Q: What does a learned potential, harmonic, on a structure that the potential relaxed and DFT didn't give for SrFe₂O₄ [Cmc2₁]?
A: The frequency of the softest zone-centre optic mode with a machine-learning interatomic potential (negative when imaginary) is 52 cm-1, the maximum phonon frequency at Γ from a machine-learned interatomic potential (no NAC) is 785 cm-1, the MLIP-predicted frequency of the softest cell-doubling mode (negative for an unstable mode) is 41 cm-1, the most negative phonon frequency (MLIP, 0 if no imaginary modes) is 0 cm-1, the phonon ω_max (MLIP) is 800 cm-1 and the ⟨ωph⟩ (ML potential) is 329 cm-1.

Experimentally, InP (F-43m) has a hole mass of 0.6 m_e (300 K).
Task: estimate the r2SCAN result for zinc-blende InP [F-43m].
Answer: harmonic average of the effective mass of holes over crystal directions 0.165 m0